We ran r²SCAN on Sr₃LaPd₄ intermetallic in P4/mmm, no. 123 and found that its shortest La–Pd bond length is 3.07 Å and its shortest Sr–Pd bond length is 3.20 Å.